Calculated properties

With PBE, we obtain for H3C–Si–O–Si–OCH3 dimers a strain and crowding energy of 0.18 eV per dimer and an ionisation energy of 3.83 eV.

Calculations on the H3C-Si(O)(O)-O-Si-H dimer configuration at ε = −1.5% with PBE yield a strain and crowding energy of 0.56 eV per dimer and an ionisation energy of 4.19 eV.

Calculations on Cl–Si–CH2–Si–Cl dimers at +1.2% strain with PBE yield a strain and crowding energy of 0.99 eV per dimer and an ionisation energy of 5.38 eV.

With PBE, we obtain for F–Si(O)(O)–O–Si–Br dimers at +0.5% strain a strain and crowding energy of 0.48 eV per dimer.

Calculations on a surface with H3CO–Si(O)(O)–Si–H dimers under +1.5% strain with PBE yield a strain and crowding energy of 0.65 eV per dimer and an ionisation energy of 4.12 eV.

Calculations on the Si–NH–Si(NH) dimer functionalized with HO– (left) and –OCH3 (right) at −1% applied strain with PBE yield a strain and crowding energy of 0.74 eV per dimer and an ionisation energy of 3.47 eV.

With PBE, we obtain for a surface with H3C–Si(NH)–Si–Cl dimers under +1.5% strain a strain and crowding energy of 1.12 eV per dimer.